Q: What does DFT-r2SCAN give for RuAu3Zn6 (P21/m)?
A: The partial DOS of Ru 4d states at E_F per eV and Ru atom is 0.84, the partial DOS of Au 5d states at E_F per eV and Au atom is 0.071 and the partial DOS of Zn 3d states at E_F per eV and Zn atom is 0.007.

Task: estimate the DFT-r2SCAN result for ZrAu6Al2 (P-3m1).
Answer: partial DOS of Zr 4d states at E_F per eV and Zr atom 1.15, partial DOS of Au 5d states at E_F per eV and Au atom 0.13 and partial DOS of Al 3p states at E_F per eV and Al atom 0.49

Q: What does r2SCAN+rVV10 give for BaCa3Ni (Pmn21)?
A: The partial DOS of Ba 5d states at E_F per eV and Ba atom is 1.10, the partial DOS of Ca 3d states at E_F per eV and Ca atom is 0.36 and the partial DOS of Ni 3d states at E_F per eV and Ni atom is 0.12.

Q: What does r2SCAN+rVV10 give for Y3ScSb2 (Ibam)?
A: The partial DOS of Y 4d states at E_F per eV and Y atom is 0.81, the partial DOS of Sc 3d states at E_F per eV and Sc atom is 0.92, the partial DOS of Sb 5s states at E_F per eV and Sb atom is 0.005 and the partial DOS of Sb 5p states at E_F per eV and Sb atom is 0.078.

Q: What does DFT-r2SCAN give for ScNiRuZn (F-43m)?
A: The partial DOS of Sc 3d states at E_F per eV and Sc atom is 0.45, the partial DOS of Ni 3d states at E_F per eV and Ni atom is 0.51, the partial DOS of Ru 4d states at E_F per eV and Ru atom is 0.96 and the partial DOS of Zn 3d states at E_F per eV and Zn atom is 0.018.

Task: estimate the DFT-r2SCAN result for HfZr2Ir3 (Immm).
Answer: partial DOS of Hf 5d states at E_F per eV and Hf atom 0.25, partial DOS of Zr 4d states at E_F per eV and Zr atom 0.32 and partial DOS of Ir 5d states at E_F per eV and Ir atom 0.15

Task: estimate the DFT-r2SCAN result for Y5Rh4Cu (P4/mmm).
Answer: partial DOS of Y 4d states at E_F per eV and Y atom 0.43, partial DOS of Rh 4d states at E_F per eV and Rh atom 0.36 and partial DOS of Cu 3d states at E_F per eV and Cu atom 0.12

Task: estimate the r2SCAN+rVV10 result for Ba2SrPd4Sb3 (P-4m2).
Answer: partial DOS of Ba 5d states at E_F per eV and Ba atom 0.42, partial DOS of Sr 4d states at E_F per eV and Sr atom 0.19, partial DOS of Pd 4d states at E_F per eV and Pd atom 0.30, partial DOS of Sb 5s states at E_F per eV and Sb atom 0.038 and partial DOS of Sb 5p states at E_F per eV and Sb atom 0.53

Task: estimate the DFT-r2SCAN result for Fe2RhIr6 (P-1).
Answer: partial DOS of Fe 3d states at E_F per eV and Fe atom 0.65, partial DOS of Rh 4d states at E_F per eV and Rh atom 0.72 and partial DOS of Ir 5d states at E_F per eV and Ir atom 0.93

Q: What does DFT-r2SCAN give for CaFeCoC2 (I-4m2)?
A: The partial DOS of Ca 3d states at E_F per eV and Ca atom is 0.21, the partial DOS of Fe 3d states at E_F per eV and Fe atom is 0.78, the partial DOS of Co 3d states at E_F per eV and Co atom is 0.42 and the partial DOS of C 2p states at E_F per eV and C atom is 0.23.

Q: What does DFT-r2SCAN give for Pd15Sn4Sb (P4/mmm)?
A: The partial DOS of Pd 4d states at E_F per eV and Pd atom is 0.13, the partial DOS of Sn 5s states at E_F per eV and Sn atom is 0.010, the partial DOS of Sn 5p states at E_F per eV and Sn atom is 0.15, the partial DOS of Sb 5s states at E_F per eV and Sb atom is 0.028 and the partial DOS of Sb 5p states at E_F per eV and Sb atom is 0.44.

Q: What does DFT-r2SCAN give for Hf2Ni2Ir2ZnAl (P-4m2)?
A: The partial DOS of Hf 5d states at E_F per eV and Hf atom is 0.43, the partial DOS of Ni 3d states at E_F per eV and Ni atom is 0.61, the partial DOS of Ir 5d states at E_F per eV and Ir atom is 0.34, the partial DOS of Zn 3d states at E_F per eV and Zn atom is 0.007 and the partial DOS of Al 3p states at E_F per eV and Al atom is 0.28.

Task: estimate the DFT-r2SCAN result for Mn6Ga5 (P63/mmc).
Answer: partial DOS of Mn 3d states at E_F per eV and Mn atom 0.59, partial DOS of Ga 4s states at E_F per eV and Ga atom 0.039 and partial DOS of Ga 4p states at E_F per eV and Ga atom 0.24

Q: What does DFT-r2SCAN give for Ni2Pd3Pt3 (Immm)?
A: The partial DOS of Ni 3d states at E_F per eV and Ni atom is 0.88, the partial DOS of Pd 4d states at E_F per eV and Pd atom is 0.58 and the partial DOS of Pt 5d states at E_F per eV and Pt atom is 0.67.

Task: estimate the DFT-r2SCAN result for Pd8SnAs2 (P-1).
Answer: partial DOS of Pd 4d states at E_F per eV and Pd atom 0.26, partial DOS of Sn 5s states at E_F per eV and Sn atom 0.096, partial DOS of Sn 5p states at E_F per eV and Sn atom 0.37, partial DOS of As 4s states at E_F per eV and As atom 0.046 and partial DOS of As 4p states at E_F per eV and As atom 0.35

Q: What does DFT-r2SCAN give for La6CoGa2 (P-62m)?
A: The partial DOS of La 5d states at E_F per eV and La atom is 1.24, the partial DOS of La 4f states at E_F per eV and La atom is 0.14, the partial DOS of Co 3d states at E_F per eV and Co atom is 0.73, the partial DOS of Ga 4s states at E_F per eV and Ga atom is 0.034 and the partial DOS of Ga 4p states at E_F per eV and Ga atom is 0.56.